Simulation summary

formula, space group, system, theory, remark, result
HfZrO4, Pc, "W on Hf's site next to a vacancy of Hf, an ordered alloy", r2SCAN meta-GGA, W_Hf–v_Hf(-4) may not be converged; W_Hf–v_Hf(-5) may not be converged; W_Hf–v_Hf can rearrange into a lower defect; a level of W_Hf–v_Hf may be missing, E(5−/4−) - E_VBM 4.40 eV
ZnCuY2, "Fm-3m, cubic", -, r2SCAN meta-GGA, -, Drude plasma frequency 4.41 eV; root-mean-square Fermi velocity 4.73 ×10⁵ m/s; product of resistivity and mean free path 12.7 ×10⁻¹⁶ Ω m²